First-principles data

Crystal, Symmetry, Theory, Result
CaScSb, P4/nmm, r2SCAN+rVV10, volume of the conventional unit cell (Z = 2) 162.1 Å³
ZrCoAu, Cmcm, r²SCAN, volume of the conventional unit cell (12 atoms) 201.4 Å³; volume per atom 16.78 Å³